Computed values

Calculations on a vacant S site ($\mathrm{Va_{S}}$) in monoclinic In$_{8}$SeS$_{5}$Cl$_{6}$ (space group Cm, monoclinic) with the study of a defect in HSE06 (with r2SCAN+rVV10's lattice and size correction) yield a HSE06 donor ionization energy of 1.86 eV, a HSE06 acceptor ionisation energy of the defect, measured from the top of the valence band of 2.29 eV and an energy distance from the S vacancy's deepest charge transition level to the closer band edge with the HSE06 hybrid functional of 0.54 eV.

With the study of a defect in HSE06 (with r2SCAN's lattice and size correction), we obtain for a substitutional W impurity at the vanadium site ($\mathrm{W_{V}}$) in monoclinic Ba$_{3}$V$_{4}$O$_{13}$ (barium vanadium oxide) (space group C2/c, monoclinic) a HSE06 donor ionization energy of 1.42 eV and a distance of the deepest charge transition level from the closer band edge, calculated with HSE06 of 1.42 eV.

Calculations on a substitutional Sn impurity at the Bi site ($\mathrm{Sn_{Bi}}$) in monoclinic BaBi$_{2}$O$_{4}$ (barium bismuth oxide) (space group C2/m, monoclinic) with the study of a defect in HSE06 (with r2SCAN+rVV10's lattice and size correction) yield a HSE06 donor ionization energy of 1.60 eV, a HSE06 acceptor ionisation energy of the defect, measured from the top of the valence band of 2.18 eV and a distance of the deepest charge transition level from the closer band edge, calculated with HSE06 of 1.60 eV.